DFT results

With r2SCAN+rVV10, we obtain for AlB2-type TaB2 (P6/mmm) a cell volume (3 atoms) of 27.35 Å³.

With revTPSS, we obtain for VTiGe (P-62m) a volume of the conventional unit cell of 133.2 Å³ and a number of atoms in the cell of 9.

Calculations on NiRhRu2 (Pmmm) with WC yield a unit-cell volume of 51.52 Å³, a number of atoms in the cell of 4 and a volume per atom of 12.88 Å³.

With CAM-B3LYP, we obtain for TaCa2NaO5 (Immm) a volume of the unit cell (18 atoms) of 253.1 Å³.

Calculations on C6H6N2O8U (Pc) with r2SCAN+rVV10 yield a volume of the conventional unit cell (46 atoms) of 472.9 Å³ and a volume per atom of 10.28 Å³.

Calculations on TlCs3Cl4 (I4/mmm) with PBEsol yield a cell volume V (Z = 2) of 617.6 Å³.

Calculations on PtIr2Ge4 (C2/m) with r2SCAN yield a unit cell volume of 250.3 Å³ and a number of formula units Z of 2.

Calculations on sodium magnesium trifluoride (NaMgF3) (Pnma) with HSE06 yield a cell volume V (Z = 4) of 226.4 Å³.